{"compound": "tetragonal NbTiSb", "space_group": "P4/nmm, #129", "method": "r2SCAN meta-GGA", "unit cell volume (Z = 2) [Å³]": 111.9}
{"compound": "trigonal Al5O3N3", "space_group": "P31m, #157", "method": "r2SCAN meta-GGA", "unit cell volume [Å³]": 125.9, "number of formula units Z": 1}
{"compound": "L10 NiCu", "space_group": "P4/mmm", "method": "DFT-LDA", "unit cell volume [Å³]": 20.77, "number of formula units Z": 1}
{"compound": "FeCo2PdN", "space_group": "P4/mmm", "method": "HSE06 hybrid DFT", "unit cell volume [Å³]": 57.53, "number of formula units Z": 1}